Simulation summary

- Ag2In2SeS3 (C2), (101) surface: r²SCAN r2SCAN energy change on adsorption of H2 without dissociation -0.07 eV